Formula	Space group	Theory	Highest polar LO phonon frequency [cm^-1]
Mn<sub>3</sub>B<sub>7</sub>O<sub>13</sub>F	R3c	r2SCAN+U and HSE06	1420